Simulation summary

crystal	space group	method	RPA energy with respect to decomposition products [meV/atom]
orthorhombic W$_{2}$C	Pbcn	the RPA on the rivals' mixture (on r2SCAN's orbitals)	118